* Li2O (Fm-3m): RPBE lattice constant a 4.697 Å [experiment: a = 4.619 Å (antifluorite)]
* Cs4Ga5Al (C2): r²SCAN field gradient Vzz (Al) -2.55 ×10²¹ V/m², field gradient's asymmetry (Al) 0.55, quadrupole coupling size (Al) 9.03 MHz, highest NQR line (Al) 2.57 MHz
* SrCaLaBiO6 (Pc), temperature: 300 K: r²SCAN lattice thermal conductivity (a) 2.5 W/(m K), lattice thermal conductivity (b) 2.4 W/(m K), lattice thermal conductivity (c) 2.4 W/(m K)
* Cu2AlBSe4 (I-4): r²SCAN (remark: signs depend on the cell's orientation) second-harmonic coefficient (d31) -11.6 pm/V, second-harmonic coefficient (d14) -2.65 pm/V